Calculated properties

Co6Pd2FeNi (Amm2)
functional: BEEF-vdW
remark: doubtful: it includes the strain energy of another functional's geometry
energy of mixing from Co3PdNi and Co3PdFe in the Cmcm structure: 1.422 meV/atom